Within DFT-HSE06, hexagonal GeHf₂N (P6₃/mmc, #194) (+1.2% biaxial strain in the (0001) plane) is found to have a lowest optical phonon at the zone centre (negative if imaginary) of 65.10 cm⁻¹.
orthorhombic Ag₂CdS₂Te₂Ti (Fmm2, #42) was studied in DFT-PBEsol, where its lowest optical phonon at the zone centre (negative if imaginary) equals 29.93 cm⁻¹.
cubic AsCu₃S₄ (P4̄3m, #215) (+2% uniaxial strain along [110], other dimensions held) was studied in PET-OMat-S (machine-learned potential), where its lowest optical phonon at the zone centre (negative if imaginary) equals 75.26 cm⁻¹.
Ba2CuSe3 (Immm) was studied in HISS, where its lowest optical phonon at the zone centre (negative if imaginary) equals 52.68 cm⁻¹.
orthorhombic Cd₂MgSe₃ (Cmc2₁, #36) (-1% biaxial strain in the (001) plane) was studied in PET-OMAD-S (machine-learned potential), where its lowest optical phonon at the zone centre (negative if imaginary) equals 32.41 cm⁻¹.
Within DFT-r2SCAN, tetragonal FeNiPt₂ (P4/mmm, #123) (+1% biaxial strain in the (001) plane, other dimensions held) is found to have a lowest optical phonon at the zone centre (negative if imaginary) of 98.16 cm⁻¹.
Within DFT-HSE06, tetragonal Co₂GaHf (P4/mmm, #123) (+3% biaxial strain in the (001) plane) is found to have a lowest optical phonon at the zone centre (negative if imaginary) of 106.0 cm⁻¹.
cubic BaFeO₃ (at 3 GPa) was studied in PET-OMat-S (machine-learned potential), where its lowest optical phonon at the zone centre (negative if imaginary) equals 175.0 cm⁻¹.